First-principles data

According to r2SCAN+rVV10, Rb2HgBrCl3 (Immm) has an electrons per atom (filled shells, Rb 4p) of 6.0, a band centre from the valence band top (filled shells, Rb 4p) of -9.82 eV, an electrons per atom (filled shells, Hg 5d) of 10, a band centre from the valence band top (filled shells, Hg 5d) of -5.89 eV, an electrons per atom (filled shells, Br 4p) of 5.6 and a band centre from the valence band top (filled shells, Br 4p) of -2.00 eV.

According to DFT (r2SCAN), La4Pd2N (C2/m) has a shear modulus of 22.1 GPa, a Young's modulus of 59.4 GPa, a Poisson ratio of 0.34, a density of 7.35 g/cm³, a hydrostatic bulk modulus of 62.1 GPa and a universal anisotropy index of 0.26.